We ran PBEsol, with HSE06's band energies on zinc blende GaAs and found that its acoustic-mode share of the resistance to electron transport, to the nearest 5 percent is 15 %, its electron momentum scattering time is 520 fs, its electron mobility along the highest-mobility axis (full matrix elements) is 13000 cm² V⁻¹ s⁻¹, its absolute value of the Seebeck coefficient S at n = 10¹⁸ cm⁻³ (n-type, same model) is 130 μV K⁻¹, its DOS effective mass m*_d of electrons with HSE06 band energies is 0.06 m0 and its ρ_acoustic/ρ_total for holes, to the nearest 5% is 25 %. We ran PBEsol, with HSE06's band energies on tetragonal Cu2GaBSe4 in I-4 and found that its acoustic-mode share of the resistance to electron transport, to the nearest 5 percent is 5 %, its electron momentum scattering time is 140 fs, its electron mobility along the highest-mobility axis (full matrix elements) is 1500 cm² V⁻¹ s⁻¹, its absolute value of the Seebeck coefficient S at n = 10¹⁸ cm⁻³ (n-type, same model) is 230 μV K⁻¹, its DOS effective mass m*_d of electrons with HSE06 band energies is 0.16 m0 and its electron mobility perpendicular to the c axis in a tetragonal, trigonal or hexagonal crystal is 1500 cm² V⁻¹ s⁻¹.